Computed values

At the GAM level, NiCu3 (space group R-3m) shows a volume of the conventional unit cell (hexagonal axes, 12 atoms) of 145.2 Å³. At the optB86b-vdW level, GaHo (space group Cmcm) shows a volume of the conventional unit cell of 184.2 Å³, a number of formula units Z of 4 and a volume per atom of 23.02 Å³. At the PET-OMat-S (machine-learned potential) level, chalcopyrite lithium gallium ditelluride shows a volume of the conventional unit cell (16 atoms) of 492.5 Å³. At the PBE level, MnNi2 (space group P-3m1) shows a volume of the conventional unit cell of 32.31 Å³ and a number of formula units Z of 1. According to optPBE-vdW, Mg3HfTi2N6 (space group C2/m) has a volume of the conventional unit cell of 250.9 Å³, a number of formula units Z of 2 and a volume per atom of 10.45 Å³. At the PET-MAD-S 1.6 (machine-learned potential) level, 10H-zinc monosulfide (space group P63mc) shows a volume of the conventional unit cell (Z = 10) of 391.6 Å³ and a volume per atom of 19.58 Å³. At the r²SCAN level, RuZrN2 (space group R-3m) shows a volume of the conventional unit cell (hexagonal axes) of 127.7 Å³, a number of formula units Z of 3 and a volume per atom of 10.64 Å³. According to r²SCAN, Ga3Ni12As (space group P4/mmm) has a volume of the conventional unit cell of 177.4 Å³ and a number of atoms in the cell of 16.